Pd₁₅P₂ (R3̄, #148) by DFT (r2SCAN) → Pd 4d orbital occupancy per atom 9.3, occupied Pd 4d band centre relative to EF -2.68 eV, P 3p orbital occupancy per atom 3.1, occupied P 3p band centre relative to EF -6.00 eV
PtTe₅ (P2/m, #10) by r2SCAN+rVV10 → C11 60.3 GPa, C12 42.5 GPa, C13 22.4 GPa, C22 118 GPa, C23 27.0 GPa, C33 57.6 GPa
Ni₂SrBaO₆ (P6̄m2, #187) by r2SCAN+U → splitting of the top two valence bands 0.00 eV
MnAgBaCl₆ (P3̄1c, #163) by r2SCAN+U+rVV10 → saturation magnetisation μ_0M_s 0.20 T, degree of spin polarisation at the Fermi energy 100 %
Zr4CN (Cmmm) by DFT (r2SCAN) → density 6.495 g cm⁻³, mean nearest-neighbour distance 2.289 Å, cell parameter a 7.704 Å, b lattice parameter 7.729 Å, c 3.357 Å, average Zr-site bond length (3 nearest neighbors) 2.295 Å
CaBa₃Si₈ (R32, #155), gap: own, wavelength: 193, period: 100, width: 30, height: 150 by Meep, on r2SCAN → polarization extinction ratio (PER) of the wire grid at 193 nm 11.5 dB, transmission of the wire grid at 193 nm 28 %
Ca3Mn2V3O12 (Ia-3d) by r2SCAN+U → Ca 3d partial density of states at the Fermi level per eV per Ca atom 0.026, Mn 3d partial density of states at the Fermi level per eV per Mn atom 0.071, V 3d partial density of states at the Fermi level per eV per V atom 1.27, O 2p partial density of states at the Fermi level per eV per O atom 0.14
Au₄AtCl₃ (Cmm2, #35) by r2SCAN shifted to the HSE06 gap with spin–orbit coupling → refractive index n (λ → ∞) 2.50, electronic dielectric constant 6.27, RI at 589 nm 2.75, birefringence Δn at long wavelengths 0.131, Δn(589 nm) 0.205, direct optical absorption onset E_onset at 1 μm⁻¹ 2.39 eV
La₅B₄N₉ (Pbcm, #57), mobile holes (h⁺) by r2SCAN with spin–orbit coupling → S at carrier concentration 1e+18 cm⁻³ and T = 900 K 717 μV K⁻¹, S at carrier concentration 1e+19 cm⁻³ and T = 900 K 521 μV K⁻¹, S at carrier concentration 1e+20 cm⁻³ and T = 900 K 323 μV K⁻¹, S at carrier concentration 1e+21 cm⁻³ and T = 900 K 125 μV K⁻¹
SnO₂-ZnO-Al₂O₃-Ga₂O₃ glass (34.3 mol% ZnO, 10.7 mol% Al₂O₃ and 7.7 mol% Ga₂O₃, balance SnO₂) by r2SCAN+rVV10 (remark: a learned potential made the glass) → density 5.67 g cm⁻³
ferroelectric orthorhombic HfO₂, Sc_Hf-Si_Hf complex by DFT (r2SCAN) → (0/-) level relative to the valence band maximum 0.46 eV, (-/2-) level relative to the valence band maximum 4.17 eV, (2-/3-) level relative to the valence band maximum 4.56 eV
Gd2O2(CO3) (Cmcm) by DFT (r2SCAN) → E(VB) − E(VB−1) in the spin channel of the valence-band maximum 0.06 eV
InHfF5 (Immm) by r2SCAN+rVV10 → energy above hull (E_hull) 176 meV per atom, E_coh per atom 5.28 eV/atom, density 5.62 g cm⁻³, DFT+SOC formation energy -3.307 eV/atom
La₀.₅Y₀.₅Al₀.₂₅Ga₀.₇₅O₃/KNb₀.₂₅Ta₀.₇₅O₃ grown on LaAl₀.₇₅Y₀.₂₅O₃(001) by a dielectric-dependent hybrid with spin–orbit coupling (remark: this method failed a lab check: barrier for electrons) → ΔEc (second layer relative to the first layer) -2.673 eV
Rh₂NbLaSb₂ (Pmn2₁, #31) by hybrid DFT (HSE06) → calculated smallest direct band-gap energy Eg,dir 1.19 eV, calculated band gap with SOC 1.01 eV, calculated Eg^dir (with SOC) 1.19 eV
GaYSr₂Te₅(010) (Cmc2₁, #36), outermost layer YTe, subsurface Te, from the bulk band edges by r2SCAN+rVV10 → VBM depth below vacuum 5.20 eV